Task: estimate the r2SCAN+rVV10 with HSE06 band edges result for substitutional N on the Se site (NSe) in Ge$_4$Se$_3$S (No. 2) (on the 2i (0.3, 0.81, 0.85) site) (remark: further charges may be stable).
Answer: trap level E$_t$ − E$_v$ (0/−) 0.16 eV and trap depth E$_c$ − E$_t$ (0/−) 1.29 eV

Q: What does r2SCAN+rVV10 give for BiGeTe$_3$ (No. 162) (evaluated at temperature T = 600 K)?
A: The median phonon MFP for thermal transport is 22 nm, the median group speed of heat-conducting phonon modes is 1.4 km s⁻¹ and the κ-weighted median phonon relaxation time is 13 ps.

Q: What does r2SCAN shifted to the HSE06 gap give for PtK$_2$H$_4$ (No. 136)?
A: The energy at which direct absorption first reaches 1 per micrometre is 4.48 eV, the calculated absorption edge offset above E$_g$ is 0.04 eV, the energy at which direct absorption first reaches 10 per micrometre is 4.58 eV, the α$_{direct}$ at λ = 589 nm is 0.00 per μm and the ideal PCE at 0.5 μm absorber thickness (direct transitions only) is 0.0 %.

Q: What does r2SCAN+U give for RuTiF$_6$ (No. 148)?
A: The mean atomic volume is 13 A^3/atom.

Task: estimate the HSE06+SOC result for n-type carriers in orthorhombic-I zirconia.
Answer: highest power factor normalised by the relaxation time at room temperature 6.9 ×10¹⁰ W/(m K² s)

Q: What does r2SCAN+U give for MnZrB$_2$O$_6$ (No. 148)?
A: The magnetization M is 0.0 μB per atom.

Task: estimate the r2SCAN+U result for Mn$_2$Ti$_3$WP$_6$O$_{24}$ (No. 146).
Answer: energy above the convex hull 15 meV per atom and D$_{calc}$ 3.68 g/cm³

Task: estimate the r²SCAN result for Ti$_4$ZnN$_3$ (No. 194).
Answer: formation enthalpy -1.6 eV/atom

Q: What does HSE06+SOC give for hole transport in Sr$_2$BaAsN (No. 123)?
A: The S (600 K, doping 1e+18 cm⁻³) is 473 uV/K, the S (600 K, doping 1e+19 cm⁻³) is 340 uV/K, the S (600 K, doping 1e+20 cm⁻³) is 174 uV/K and the S (600 K, doping 1e+21 cm⁻³) is 83 uV/K.

Task: estimate the HSE06+BSE result for fergusonite lutetium niobate (uniaxial strain ∥ [010]: +2%) (remark: doubtful).
Answer: lowest direct exciton binding energy 0.828 eV and refractive index at 589 nm including excitonic effects 2.230

Q: What does r²SCAN give for CeLaGeSi (No. 38)?
A: The EFG tensor eigenvalue V$_{zz}$ for Ge is -10.9 ×10²¹ V/m², the germanium electric field gradient (EFG) asymmetry parameter is 0.45, the abs(C$_Q$) for Ge is 51.6 MHz, the highest nuclear quadrupole resonance frequency of germanium is 8.46 MHz, the EFG tensor eigenvalue V$_{zz}$ for Si is -3.64 ×10²¹ V/m² and the silicon electric field gradient (EFG) asymmetry parameter is 0.72.

Task: estimate the DD-RSH-CAM result for Mg on Y's site in YInO3 (P63cm) (site 2a at 0 0 0) (remark: further charges may be stable).
Answer: trap level E$_t$ − E$_v$ (2+/+) 1.83 eV, trap depth E$_c$ − E$_t$ (2+/+) 2.94 eV, trap level E$_t$ − E$_v$ (+/0) 1.87 eV, trap depth E$_c$ − E$_t$ (+/0) 2.90 eV, trap level E$_t$ − E$_v$ (0/−) 2.01 eV and trap depth E$_c$ − E$_t$ (0/−) 2.76 eV

Task: estimate the r²SCAN result for PdCs$_2$F$_6$ (No. 225).
Answer: DOS effective mass m$_d$* of the conduction band 8.4 m_e, effective density of states at the conduction band edge at room temperature 6.1e+20 cm⁻³, energy separation to the next conduction band 0.09 eV, hole effective mass 19 m_e, DOS effective mass m*$_{DOS}$ (holes) 24 m_e and effective density of states in the valence band at room temperature 3e+21 cm⁻³

Q: What does r²SCAN give for Al$_3$Ru$_2$ (No. 139) (evaluated at temperature T = 300 K)?
A: The median phonon MFP for thermal transport is 51 nm, the median group speed of heat-conducting phonon modes is 3.8 km s⁻¹ and the κ-weighted median phonon relaxation time is 11 ps.

Task: estimate the r2SCAN+U result for MgCu$_3$K$_4$F$_{12}$ (No. 65).
Answer: energy above the convex hull 24 meV per atom and D$_{calc}$ 3.84 g/cm³

Task: estimate the r2SCAN+rVV10 result for the (312) face of Al$_4$InAs$_5$ (No. 82).
Answer: surface energy 0.9 J/m2

Task: estimate the HSE06 result for interstitial Cr in tetragonal PbTiO3 (P4mm) (remark: further charges may be stable).
Answer: trap level E$_t$ − E$_v$ (6+/3+) 0.19 eV, trap depth E$_c$ − E$_t$ (6+/3+) 2.93 eV, trap level E$_t$ − E$_v$ (3+/2+) 0.76 eV and trap depth E$_c$ − E$_t$ (3+/2+) 2.36 eV

Q: What does HSE06+SOC give for an InGaP (In fraction 0.3125)/AlPSb (Sb fraction 0.4375) heterostructure on a (001) GaAs substrate?
A: The CBO (AlP$_{0.5625}$Sb$_{0.4375}$ relative to In$_{0.3125}$Ga$_{0.6875}$P) is -0.277 eV, the VBO (In$_{0.3125}$Ga$_{0.6875}$P relative to AlP$_{0.5625}$Sb$_{0.4375}$) is -0.449 eV, the calculated bandgap of In$_{0.3125}$Ga$_{0.6875}$P is 1.960 eV and the calculated bandgap of AlP$_{0.5625}$Sb$_{0.4375}$ is 1.234 eV.

Task: estimate the r2SCAN+rVV10 result for ZnCdTeSe (No. 9) (evaluated at temperature T = 300 K).
Answer: wavenumber below which modes carry 50% of the heat in a polycrystal with 100 nm grains 38 cm-1 and wavenumber below which modes carry 90% of the heat in a polycrystal with 100 nm grains 100 cm-1

Task: estimate the PBEsol result for TaGe (No. 187).
Answer: D(E) averaged from about 0.2 eV below to about 0.2 eV above E$_F$ 0.421 states/eV per atom and Fermi-surface average of v$_F$ 6.478 10⁵ m/s

Task: estimate the HSEsol result for the (100) face of AlCu$_2$LaMg (No. 119) (film thickness 8.3 Å) (remark: doubtful: it includes the strain energy of another functional's geometry).
Answer: surface energy 1.2 J/m2

Task: estimate the r²SCAN result for SrS$_3$ (strontium trisulfide) (No. 113).
Answer: phonon free energy F$_{ph}$(50 K) 36 meV per atom, phonon free energy F$_{ph}$(100 K) 32 meV per atom, phonon free energy F$_{ph}$(200 K) 13 meV per atom, phonon free energy F$_{ph}$(298 K) -15 meV per atom, phonon free energy F$_{ph}$(600 K) -146 meV per atom and phonon free energy F$_{ph}$(1000 K) -377 meV per atom

Task: estimate the r2SCAN+rVV10 result for PrAsTe (No. 62).
Answer: shortest As–As bond length 2.63 Å, minimum praseodymium–arsenic bond distance d$_{min}$ 3.10 Å and minimum praseodymium–tellurium bond distance d$_{min}$ 3.21 Å

Task: estimate the HSE06 result for the vacancy–Ca complex (VY–CaY) in cubic yttrium oxide (remark: the host may rearrange around Ca_Y–v_Y(-1)).
Answer: metastable trap level E$_t$ − E$_v$ (−/2−) 2.27 eV and metastable trap depth E$_c$ − E$_t$ (−/2−) 3.39 eV